Simulation summary

Task: estimate the r²SCAN+rVV10 result for La4GeS3 (I4/mmm, #139).
Answer: R(450 nm) 27 %, R(550 nm) 27 %, R(633 nm) 31 % and R(650 nm) 31 %

Q: What does DFT-r2SCAN give for Hf6AlN (R-3, #148)?
A: The volume per atom is 19.1 Å³ per atom.

Task: estimate the DFT-r2SCAN result for La4O4S3 (Amm2, #38) (at 600 K).
Answer: median group velocity of heat-carrying phonons along the direction of highest thermal conductivity 1.9 km/s and median lifetime of the phonons responsible for heat conduction along the easiest heat-flow direction 4.4 ps

Task: estimate the r²SCAN+rVV10 result for Pb5S2I6 (C2/m, #12).
Answer: Pb 6s PDOS per atom integrated over occupied states 1.9, occupied Pb 6s band center relative to the valence band maximum -6.87 eV, Pb 6p PDOS per atom integrated over occupied states 1.6, S 3p PDOS per atom integrated over occupied states 4.6, occupied S 3p band center relative to the valence band maximum -1.77 eV and I 5p PDOS per atom integrated over occupied states 5.3

Q: What does DFT-r2SCAN give for HfTi2N4 (Cmcm, #63) (remark: has imaginary modes; without LO-TO splitting)?
A: The highest-frequency Γ mode without LO–TO splitting is 731 1/cm.

Task: estimate the r²SCAN+rVV10 with HSE06 band edges result for hexagonal BeO(11-20) with a cubic InAs(110) overlayer.
Answer: valence band offset (film relative to the substrate) 3.31 eV and conduction band offset (film relative to the substrate) -5.99 eV

Task: estimate the HSE06 with spin–orbit coupling result for holes in rock salt strontium monosulfide (Fm-3m, #225).
Answer: (S²σ/τ)_max at T = 300 K 10 ×10¹⁰ W/(m K² s), (S²σ/τ)_max at T = 600 K 35 ×10¹⁰ W/(m K² s) and (S²σ/τ)_max at T = 900 K 66 ×10¹⁰ W/(m K² s)

Task: estimate the DFT-r2SCAN result for Ag2BiZnF8 (P2/m).
Answer: m_e* along b 1.5 m_0 and electron mass 2° off the ab-plane normal 6.4 m_0

Q: What does BEEF-vdW give for Sc2GeO4 (Fd-3m, #227) (at 12 GPa)?
A: The calculated smallest valence-to-conduction band gap at the same k-point is 2.490 eV.

Q: What does rVV10 give for C3S8 (P-1, #2) (at 1 GPa)?
A: The wavenumber of the lowest-lying optical phonon at the Brillouin zone centre (negative if imaginary) is 43.28 1/cm.

Q: What does DFT-r2SCAN give for La2IrPt3Al4 (P-4m2, #115)?
A: The mean Bader basin volume V_Bader of La is 20.9 Å³, the mean Bader basin volume V_Bader of Ir is 27.1 Å³, the mean Bader basin volume V_Bader of Pt is 31.6 Å³ and the mean Bader basin volume V_Bader of Al is 7.2 Å³.

Task: estimate the DFT-PBEsol result for BaRh2Sn (R-3m, #166).
Answer: wavenumber of the lowest-lying optical phonon at the Brillouin zone centre (negative if imaginary) 56.04 1/cm

Q: What does DFT-PBEsol give for Rb4K4Se3S (Pm, #6)?
A: The longitudinal sound speed in the polycrystalline material is 3.128 km/s, the transverse acoustic velocity v_T in polycrystalline form is 1.716 km/s and the elastic Debye temperature θ_D is 175.6 K.

Task: estimate the DFT-r2SCAN result for La2GaGe2 (C2/m, #12).
Answer: E_f -0.88 eV per atom

Q: What does r²SCAN+rVV10 with HSE06 band edges give for the hexagonal Zr5Ge3(10-10)/orthorhombic CaZrO3(100) interface (remark: this method failed a lab check: a barrier's change between two metals on one substrate)?
A: The barrier height Φ_Bn is 1.06 eV and the barrier height Φ_Bp is 4.58 eV.

Task: estimate the DFT-r2SCAN result for La2PdCuSi2 (P-6m2, #187).
Answer: La 5d PDOS per atom integrated over occupied states 2.0, centroid of the occupied La 5d PDOS (E_F = 0) -2.28 eV, La 4f PDOS per atom integrated over occupied states 0.2, centroid of the occupied La 4f PDOS (E_F = 0) -1.53 eV, Pd 4d PDOS per atom integrated over occupied states 9.2 and centroid of the occupied Pd 4d PDOS (E_F = 0) -3.53 eV